Within r2SCAN+SOC, SrYRu2Si2 [P4mm] is found to have a volume of the unit cell of 129.0 Å³ and a number of formula units Z of 1.